tetragonal PbTe2 [I4/mcm] by r²SCAN → shear modulus 16 GPa, elastic modulus (E) 42 GPa
tetragonal EuAg2Si2 [I4/mmm] by r²SCAN → shear modulus 50.9 GPa, elastic modulus (E) 127 GPa, Poisson's ratio 0.25, mass density 7.25 g/cm³, bulk modulus (K) 84.7 GPa, elastic anisotropy index Aᵁ 0.17
Sr2ZrPd3Sb4 [P-4m2] by r²SCAN → shear modulus 24.2 GPa, elastic modulus (E) 65.7 GPa, Poisson's ratio 0.36, mass density 7.24 g/cm³, bulk modulus (K) 78.2 GPa, elastic anisotropy index Aᵁ 0.03
CaTi2Ga4 [I4/mmm] by r²SCAN → shear modulus 52.3 GPa, elastic modulus (E) 131 GPa, Poisson's ratio 0.25, mass density 5.49 g/cm³, bulk modulus (K) 87.9 GPa, elastic anisotropy index Aᵁ 0.38